YTaO4 (space group No. 12); PBE; volume of the unit cell: 368.5 Å³; number of atoms in the cell: 24